{"compound": "LaO4Sr", "space_group": "Cm", "method": "r2SCAN", "shear modulus [GPa]": 27, "Young's modulus [GPa]": 71}
{"compound": "In2GeIBrCl2", "space_group": "I4mm", "method": "r2SCAN+rVV10 shifted to the HSE06 gap", "calculated onset above band gap [eV]": 0.02, "onset of direct absorption at 10 per μm [eV]": 2.88, "direct absorption at 589 nm [per μm]": 8.1, "efficiency of an ideal solar cell 0.5 μm thick by direct absorption [%]": 24.1}